First-principles data

Compound; Symmetry; Method; 300 K effective density of valence-band states NV [cm^-3]; Splitting between the top valence band and the next same-spin band [eV]; Energy separation between the spin-up and spin-down valence-band maxima [eV]
monoclinic Pu2MgRb2Se6; C2/m; r2SCAN+rVV10; 8.5e+19; 0.20; 0.48